First-principles data

- Mg$_2$NiSn$_2$ in No. 12: r2SCAN meta-GGA average imaginary part of the interband relative permittivity (800–2500 nm) 28
- TiNbFe$_2$ in No. 123: r2SCAN meta-GGA average imaginary part of the interband relative permittivity (800–2500 nm) 31